Simulation summary

LiZrAsO₅ (space group C2/c) was studied in HSE, where its unit cell volume equals 427.9 Å³ and its number of atoms in the cell equals 32.

Within SevenNet-0 (machine-learned potential), V₄AuC₂S (space group P6̄m2) is found to have a cell volume V of 96.02 Å³ and a number of formula units Z of 1.

ordered CsTaTe₀.₅S₀.₅Se₂ (space group P1) was studied in r²SCAN, where its unit cell volume equals 323.5 Å³ and its number of atoms in the cell equals 10.

K₂CoO₂ (potassium cobalt oxide) (space group Ibam) was studied in r2SCAN+rVV10, where its volume of the conventional unit cell (20 atoms) equals 325.6 Å³.

Within rVV10, PtSBr₂ (space group P2₁/m) is found to have a cell volume (Z = 2) of 202.5 Å³.

TiAgCuSn intermetallic (space group F4̄3m) was studied in r²SCAN, where its unit cell volume (Z = 4) equals 268.8 Å³.

CsI (space group Imma) was studied in GGA-PBE, where its unit cell volume (40 atoms) equals 7692 Å³ and its volume per atom equals 192.3 Å³.

HfNbN₂ (hafnium niobium nitride) (space group C2/m) was studied in PET-MAD-S 1.6 (machine-learned potential), where its unit cell volume equals 181.3 Å³ and its number of atoms in the cell equals 16.

GeSb₂S₄ (space group I4̄m2) was studied in PET-OMat-S (machine-learned potential), where its volume of the unit cell (Z = 2) equals 328.9 Å³.

Within r2SCAN+SOC, SrPdSb (strontium palladium antimonide) (space group P6₃/mmc) is found to have a volume of the unit cell (6 atoms) of 164.8 Å³.

antifluorite Rb₂Te was studied in GGA-PBE, where its conventional cell volume (12 atoms) equals 637.2 Å³.

Within GGA-PBEsol, hexagonal Li₃P (space group P6₃/mmc) is found to have a cell volume of 115.7 Å³, a number of atoms in the cell of 8 and a volume per atom of 14.47 Å³.